Computed values

At the DFT (PBEsol) level, Zr2SiAs (space group Pmn21) shows a cell volume of 142.9 Å³ and a number of atoms in the cell of 8.
At the DFT (PBEsol) level, Mo2SiGe (space group P2/m) shows a cell volume (4 atoms) of 58.82 Å³.